At the r2SCAN meta-GGA level, Fe₃CoPd₂ (P4/mmm) (at the lattice parameters of Fe₃CoNi₂) (remark: doubtful) shows a wavenumber of the lowest-lying optical phonon at the Brillouin zone centre (negative if imaginary) of 90.07 cm⁻¹.
At the a learned potential, on slabs that it relaxed and DFT didn't level, Ti5TaBi2 (P4/mmm) (face: (0 0 1)) shows an area-weighted surface energy of the Wulff shape (MLIP-relaxed slabs, no DFT relaxation) of 1.46 J/m², a Wulff area fraction of the main facet family from slabs relaxed with a machine-learning potential but not with DFT of 41 %, a Wulff shape flatness (MLIP-relaxed slabs, no DFT relaxation) of 1.18, an elongation of the Wulff polyhedron based on surface slabs relaxed by a machine-learned force field instead of DFT of 1, an equilibrium morphology sphericity (slabs optimised by ML potential, not by DFT) of 0.91 and an area fraction of {001} facets in the Wulff shape (MLIP-relaxed slabs, no DFT relaxation) of 28 %.
According to HSE06+SOC, p-type conduction in CaFe2O4-type SrSc₂O₄ has a S (600 K, doping 1e+18 cm⁻³) of 753 uV/K, a S (600 K, doping 1e+19 cm⁻³) of 555 uV/K, a S (600 K, doping 1e+20 cm⁻³) of 358 uV/K and a S (600 K, doping 1e+21 cm⁻³) of 169 uV/K.
At the r2SCAN meta-GGA level, Sr2Pd4GeSb3 (P-4m2) shows a Pd 4d orbital occupancy per atom of 9.4, a Pd 4d-band center vs. EF (occupied states) of -3.32 eV, a Ge 4s orbital occupancy per atom of 1.7, a Ge 4s-band center vs. EF (occupied states) of -8.11 eV, a Ge 4p orbital occupancy per atom of 2.9 and a Ge 4p-band center vs. EF (occupied states) of -2.94 eV.
According to optB88-vdW, CaY₂Ru (P4/mmm) has a volume of 28 Å³ per atom.
At the r2SCAN meta-GGA level, Ba2Ag3AuZn4 (P-4m2) shows an E_f of -0.3 eV/atom.
At the r2SCAN+rVV10 with HSE06 band edges level, a SiO₂(001) [I4̄2d]/GaP(100) junction shows a valence band offset of SiO₂ with respect to GaP of -3.54 eV and a conduction band offset of SiO₂ with respect to GaP of 2.08 eV.
According to r2SCAN+U, LiAc₃V₂O₉ (C2) has an abs(m_spin) on V (SOC) of 0.73 μ_B.
According to r2SCAN meta-GGA, CeAuAl (Pnma) has a shear modulus μ of 31.0 GPa, an E-modulus of 81.8 GPa, a transverse contraction ratio of 0.32, a calculated density of 8.99 g/cm3, a bulk modulus −V(∂P/∂V) of 75.8 GPa and a universal anisotropy index A^U of 0.62.
At the DFT (PBEsol) level, Ga3AlPAs3 (Pmm2) (+1.5% biaxial strain in the (001) plane, other dimensions held) shows a wavenumber of the lowest-lying optical phonon at the Brillouin zone centre (negative if imaginary) of 72.65 cm⁻¹.
According to r2SCAN meta-GGA, Pd3Tl2S2 (R-3m) has a phonon contribution to the Helmholtz free energy (T = 50 K) of 25 meV atom⁻¹, a phonon contribution to the Helmholtz free energy (T = 100 K) of 18 meV atom⁻¹, a phonon contribution to the Helmholtz free energy (T = 200 K) of -9 meV atom⁻¹, a phonon contribution to the Helmholtz free energy (T = 298 K) of -47 meV atom⁻¹, a phonon contribution to the Helmholtz free energy (T = 600 K) of -207 meV atom⁻¹ and a phonon contribution to the Helmholtz free energy (T = 1000 K) of -478 meV atom⁻¹.
At the r2SCAN+rVV10 level, amorphous SnO₂-ZnO (26 mol% ZnO, balance SnO₂) (remark: a learned potential made the glass; this method failed its lab check; its conductivities tend to be low) shows an Allen–Feldman thermal conductivity κAF at 300 K of 0.827 W/m·K and a thermal diffusivity D at T = 300 K of 0.327 mm²/s.
At the r2SCAN meta-GGA level, Cd₂OTe (I4̄2d) (300 K) shows a wavenumber below which modes carry 50% of the heat in a polycrystal with 100 nm grains of 35 cm⁻¹ and a wavenumber below which modes carry 90% of the heat in a polycrystal with 100 nm grains of 101 cm⁻¹.
According to HSE06 hybrid DFT, an Al substitutional on In in InNbO₄ (P2/c) (site fraction 1/4) (remark: doubtful: it includes the strain energy of another functional's geometry) has a ΔE_sub of -2.9 eV.
According to r2SCAN meta-GGA, SrCoGe3 (Cmmm) has an E_f of -0.3 eV/atom.
At the r2SCAN meta-GGA level, SrZnIn4 (Cmcm) shows a real part of the relative permittivity at 633 nm of -21 and a dielectric loss factor ε″ at 633 nm wavelength of 25.